Au1 N1 Ni3 in Cmcm was studied in r2SCAN meta-GGA, where its unit cell volume equals 230.6 Å³ and its number of formula units Z equals 4. Within HSE12s, Co3 Ge4 Pd1 in C2/m is found to have a volume of the conventional unit cell (Z = 2) of 216.4 Å³. Within r2SCAN meta-GGA, C2 Hf1 Si1 in P3m1 is found to have a volume of the unit cell (4 atoms) of 52.36 Å³. hexagonal Co$_{2}$Ge was studied in HSE12, where its cell volume V equals 66.46 Å³ and its number of formula units Z equals 2.